Calculated properties

LDA gives ordered CaS0.25Se0.75 [P4/mmm, tetragonal] a computed min. direct gap of 1.877 eV.
the study of adsorption in HSE06+D4 (starting from r²SCAN's structures) gives wurtzite LiBr(10-10) surface an E_ads(H) from HSE06+D4 of 2.23 eV.
r2SCAN predicts that a neutral missing calcium atom (V_{Ca}) in SnCa [Cmcm, orthorhombic] (calcium-rich environment) has an E_form of 2.0 eV.
r²SCAN+rVV10 predicts that NH3 [P213] has a main component V_zz of the EFG tensor at N of -7.14 ×10²¹ V/m², a (V_xx − V_yy)/V_zz at the N site of 0.00, a magnitude of e²qQ/h at the N site of 3.53 MHz, a frequency of the uppermost N NQR line of 2.65 MHz, a main component V_zz of the EFG tensor at H of 3.46 ×10²¹ V/m² and a (V_xx − V_yy)/V_zz at the H site of 0.12.
r2SCAN predicts that HfTiAuN [Cmcm] has a hafnium 5d density of states at the Fermi energy per eV per hafnium atom of 0.41, a titanium 3d density of states at the Fermi energy per eV per titanium atom of 0.44, a gold 5d density of states at the Fermi energy per eV per gold atom of 0.048 and a nitrogen 2p density of states at the Fermi energy per eV per nitrogen atom of 0.034.
evGW0@r²SCAN predicts that BiBa2I [R-3m, rhombohedral] has a computed min. direct gap of 1.916 eV.
r2SCAN predicts that In3Pt2Ca2Ge [Cm, monoclinic] has an elastic tensor component C46 of 1.4 GPa.
PBEsol gives IrW2Ti [P42/mmc, tetragonal] a formation energy of -0.3 eV atom⁻¹.
r2SCAN gives SrPt2Au4 [I4/mmm] a density of states at the Fermi level with spin-orbit coupling of 0.41 per eV per atom.
r2SCAN gives Sc2Mg2Co [I4/mmm] a formation energy of -0.2 eV atom⁻¹.
r²SCAN+rVV10 gives Er6IrI10 [P-1] a shear modulus G of 15.2 GPa, a Young's modulus of 37.2 GPa, a Poisson's ratio ν of 0.23, a density of 6.73 g/cm³, a modulus of hydrostatic compression of 22.3 GPa and a universal elastic anisotropy index of 0.36.
r²SCAN+rVV10 predicts that K2ThSe3 [C2/m] has a volume of 32 Å³/atom.
r²SCAN+U gives Ti2CoBa4O10 [Cmce, orthorhombic] a N_v at 300 K of 4.5e+20 cm^-3, a ΔE to next VB (same spin) of 0.00 eV and an energy separation between the spin-up and spin-down valence-band maxima of 0.13 eV.
r²SCAN+rVV10 gives I-42d CuAlSe2(110) on Pnma LaCrO3(100) a separation work of 1.54 J/m^2, a minimum atom–atom distance between film and substrate of 1.77 Å and an interface dipole (ID) of 1.31 eV.
HSE06 predicts that arsenic incorporated on the germanium sublattice (As_{Ge}) in Sr2GeO4 [Fddd, orthorhombic] has a (+/-) level relative to the valence band maximum of 4.30 eV and a (+/-) level's depth below the conduction band minimum of 0.93 eV.
r²SCAN+rVV10 predicts that BaAg2SnAs [I4mm] has an ε″ (interband, 0.5 eV) of 9.9, an ε″ (interband, 0.75 eV) of 6.8, an ε″ (interband, 1 eV) of 9.9, an ε″ (interband, 1.25 eV) of 11, an ε″ (interband, 1.5 eV) of 17 and an ε″ (interband, 2 eV) of 12.